Calculated properties

Task: estimate the r2SCAN+rVV10 result for Ag6 Bi1 S8 Sb1 [#111].
Answer: unit-cell volume (Z = 1) 386.9 Å³

Q: What does MS2 give for FeGa3 (iron trigallide) [#136]?
A: The unit-cell volume is 245.8 Å³ and the number of atoms in the cell is 16.

Q: What does CHGNet 0.3.0 (machine-learned potential) give for C1 In5 N4 [#87]?
A: The unit-cell volume (20 atoms) is 273.5 Å³ and the volume per atom is 13.68 Å³.

Q: What does PET-OMAD-S+D3(BJ) (machine-learned potential) give for In1 N2 Sc1 [#166]?
A: The unit-cell volume (hexagonal axes) is 138.7 Å³ and the number of formula units Z is 3.

Task: estimate the DFT (r2SCAN) result for As2 C3 Ti5 [#166].
Answer: unit-cell volume (hexagonal axes) 378.0 Å³, number of atoms in the cell 30 and volume per atom 12.60 Å³

Q: What does DFT (r2SCAN) give for Bi1 Na7 O6 [#12]?
A: The unit-cell volume is 385.3 Å³ and the number of atoms in the cell is 28.

Task: estimate the r2SCAN+rVV10 result for Pd2 Pt13 Th3 U2 [#123].
Answer: unit-cell volume 362.8 Å³ and number of atoms in the cell 20

Q: What does DFT (PBEsol) give for Mo1 P2 V1 [#164]?
A: The unit-cell volume is 53.95 Å³, the number of formula units Z is 1 and the volume per atom is 13.49 Å³.